Simulation summary

When GeSi5 (Pm, #6) is calculated with GFN1-xTB (tight binding), the unit cell volume is 268.3 Å³, the number of formula units Z is 2 and the volume per atom is 22.36 Å³. When TaW2C2N (Amm2) is calculated with DFT-r2SCAN, the cell volume is 126.6 Å³, the number of formula units Z is 2 and the volume per atom is 10.55 Å³.